Rb2Sn2O3 (space group I213); r²SCAN; total magnetic moment 0.00 μB/formula unit
CrNbF6 (space group I4/mmm, #139); r2SCAN+U; total magnetic moment 0.00 μB/formula unit
Li2BaO2 (space group I4/mcm, #140); r²SCAN; total magnetic moment 0.00 μB/formula unit
SrNiH3 (space group Pm-3m, #221); r²SCAN; total magnetic moment 0.00 μB/formula unit
W2ReAl2 (space group Cmmm, #65); r²SCAN; total magnetic moment 0.00 μB/formula unit
Ga2S5 (space group C2/m); rev-vdW-DF2; total magnetic moment 0.00 μB/formula unit
Ce2MnSe4 (space group P2_1, #4); r²SCAN; total magnetic moment 0.00 μB/formula unit
Cs14Rb4O7 (space group P-3, #147); r2SCAN+rVV10; total magnetic moment 0.00 μB/formula unit
BaFe2S4 (space group P6_322, #182); PBEsol+U; total magnetic moment 0.00 μB/formula unit
CaCdFe4O8 (space group R3m, #160); PBE+U (remark: another spin order may be lower); total magnetic moment 10.00 μB/formula unit
TiMnAu6 (space group P4/mmm, #123); BEEF-vdW (remark: another spin order may be lower); total magnetic moment 6.30 μB/formula unit
HfCu (space group P4/nmm, #129); rev-vdW-DF2; total magnetic moment 0.00 μB/formula unit
spinel CdCr2Se4 (space group Fd-3m); SCAN; total magnetic moment 6.00 μB/formula unit
Pd4Ag2Hg8Cd4S3 (space group P-4m2, #115); r2SCAN+rVV10; total magnetic moment 0.00 μB/formula unit
NaLiGa4 (space group Immm, #71); r2SCAN+rVV10; total magnetic moment 0.00 μB/formula unit
CrFeCN (space group P3m1); GGA-PBE (remark: another spin order may be lower); total magnetic moment 2.43 μB/formula unit